| Compound | Space group | Functional | Calculated least direct gap [eV] |
|---|---|---|---|
| monoclinic CaMnB$_2$O$_6$ | C2/c, #15 | hybrid DFT (HSE06) | 3.33 |